Calculated properties

At the r²SCAN with HSE06 band edges level, Tb on Sr's site in Sr3SbBO3 in P63/mmc (site 2b at 0 0 0.25, in the growth that favours it most) (remark: further charges may be stable) shows a formation energy with Fermi level at valence band top (charge +1) of -0.70 eV and a formation energy with Fermi level at valence band top (charge 0) of 1.70 eV.

According to r²SCAN with HSE06 band edges, Li in an interstitial position (Liᵢ) in samarium iodate in #14 (chemical potentials set by the host's decomposition products) (remark: further charges may be stable) has a formation energy with Fermi level at valence band top (charge +1) of -1.50 eV.

According to r²SCAN with HSE06 band edges, a Mg-site vacancy (V(Mg)) in MgTe₂O₅ in #60 (growth conditions most conducive to defect formation) has a formation energy with Fermi level at valence band top (charge 0) of 3.71 eV, a formation energy with Fermi level at valence band top (charge -1) of 3.76 eV and a formation energy with Fermi level at valence band top (charge -2) of 3.95 eV.

According to r²SCAN+rVV10 with HSE06 band edges, Sn at the Bi position (Sn(Bi)) in Bi₂OS₂ in #129 (2c site at fractional coordinates (0.25, 0.25, 0.63), growth optimized for forming this defect) has a formation energy with Fermi level at valence band top (charge +1) of 0.75 eV, a formation energy with Fermi level at valence band top (charge 0) of 1.26 eV and a formation energy with Fermi level at valence band top (charge -1) of 1.90 eV.

At the r²SCAN with HSE06 band edges level, F at the O position (F(O)) in aluminum tetraoxycarbide in #36 (Wyckoff position 4a at (0, 0.44, 0.7), chemical potentials most favourable to the defect) shows a formation energy with Fermi level at valence band top (charge +1) of -2.37 eV and a formation energy with Fermi level at valence band top (charge -1) of 6.81 eV.

At the r²SCAN with HSE06 band edges level, N at the S position (N(S)) in Ag₂BeGeS₄ in #82 (growth conditions most conducive to defect formation) shows a formation energy with Fermi level at valence band top (charge +1) of 3.51 eV, a formation energy with Fermi level at valence band top (charge 0) of 2.79 eV and a formation energy with Fermi level at valence band top (charge -1) of 3.54 eV.

According to r²SCAN+rVV10 with HSE06 band edges, La at the Ca position (La(Ca)) in Ca₆Sb₂AsP in #14 (lattice site 4e (0.14, 0.19, 0.44), growth environment where the defect forms most readily) (remark: further charges may be stable) has a formation energy with Fermi level at valence band top (charge +1) of -0.29 eV.

According to r²SCAN with HSE06 band edges, O at the Se position (O(Se)) in scandium(III) selenide in #12 (most favourable growth environment for this defect, position 4i, (x, y, z) = (0.26, 0, 0.75)) has a formation energy with Fermi level at valence band top (charge 0) of 0.83 eV.